Simulation summary

Task: estimate the GGA-PBE result for MgTiN2 (Pnma).
Answer: total magnetic moment 0.00 μB per formula unit

Q: What does r²SCAN give for Mg3ZnSc8Se16 (P-4m2)?
A: The total magnetic moment is 0.00 μB per formula unit.

Task: estimate the r²SCAN result for NaMn4O8 (F-43m).
Answer: total magnetic moment 11.00 μB per formula unit

Task: estimate the HSE result for NaSbTe2 (Fdd2).
Answer: total magnetic moment 0.00 μB per formula unit

Q: What does GGA-PBE give for USbSe (P4/nmm)?
A: The total magnetic moment is 2.75 μB per formula unit.

Q: What does PBE+U give for BaSr2V6O18 (C222)?
A: The total magnetic moment is 0.00 μB per formula unit.

Q: What does GGA-PBEsol give for RbCo2Se2 (I4/mmm) (remark: other calculations of this phase find no net moment)?
A: The total magnetic moment is 1.71 μB per formula unit.

Task: estimate the r²SCAN result for AlVO4 (C222_1).
Answer: total magnetic moment 0.00 μB per formula unit